DFT results

r2SCAN with HSE06 band edges gives a sulfur substitutional on nitrogen (S_N) in N3NbSr2 (C2/c, #15) (site (0.17, 0.34, 0.37), multiplicity 8, Wyckoff letter f) a luminescence band width at 300 K for capture of a hole by the defect with charge 0 of 0.50 eV.
DFT-r2SCAN predicts that AlAsSZn(0 1 0) surface (Pmn21, #31) has a surface ionisation energy of 5.3 eV.
r2SCAN with HSE06 band edges predicts that the oxygen self-interstitial (O_i) in rock-salt quicklime (Fm-3m, #225) has a 0–0 transition energy for hole capture starting from charge state -2 of 3.12 eV, a relaxation energy E_rel (hole capture, initial charge -2) of 1.23 eV, an average phonon energy ⟨ħω⟩ for hole trapping at a defect of charge -2 of 39 meV, a HR factor S, lower limit (h⁺ capture, charge state -2) of 31.9, a classical barrier ΔEb for non-radiative hole capture in the -2 charge state of 0.72 eV and a luminescence band maximum for radiative capture of a hole by the defect with charge -2 of 1.88 eV.
r2SCAN+rVV10 gives the trigonal Co2AlSi2(01-11)/cubic Na2S(111) interface, lattice match 2 a closest atomic contact across the interface of 2.35 Å and an interface dipole of 2.16 eV.